Simulation summary

PBEsol run on Rb2Zn2OSe2 [No. 12] finished: conventional cell volume = 328.1 Å³, number of atoms in the cell = 14
PBE run on antifluorite sodium selenide finished: unit cell volume = 321.1 Å³, number of formula units Z = 4, volume per atom = 26.76 Å³
r2SCAN run on Au-Tl compound AuTl [No. 191] finished: volume of the unit cell (6 atoms) = 157.6 Å³, volume per atom = 26.27 Å³
PBEsol run on hexagonal close-packed lithium finished: volume of the unit cell = 40.36 Å³, number of atoms in the cell = 2
PBEsol run on Hf-Cu-Zn compound HfCuZn [No. 187] finished: unit cell volume = 45.83 Å³, number of formula units Z = 1
r2SCAN run on LiMgPdSn-type CrFeCoAl finished: unit cell volume (Z = 4) = 189.1 Å³
r2SCAN run on Na-Ba-Ca compound NaBa3Ca3 [No. 107] finished: unit cell volume (Z = 2) = 737.2 Å³
r2SCAN run on cubic double perovskite lead scandium niobate finished: conventional cell volume (40 atoms) = 537.7 Å³
r2SCAN run on europium cobalt silicide (EuCo2Si2) [No. 139] finished: cell volume (Z = 2) = 152.6 Å³, volume per atom = 15.26 Å³
r2SCAN run on Ti3Cu4Ga4 [Immm] finished: unit cell volume (22 atoms) = 312.0 Å³
HSE06 run on W-Mo compound W5Mo4 [No. 139] finished: unit-cell volume = 281.6 Å³, number of atoms in the cell = 18
PBEsol run on Hf-Pd-In compound Hf2Pd2In [No. 127] finished: volume of the conventional unit cell = 185.7 Å³, number of formula units Z = 2, volume per atom = 18.57 Å³